Simulation summary

DFT (r2SCAN) run on tetragonal perovskite TiSnO3 (remark: signs depend on the cell's orientation) finished: piezo coefficient d15 = -175 pC/N, piezo coefficient d31 = 1.7 pC/N, piezo coefficient d33 = -32.2 pC/N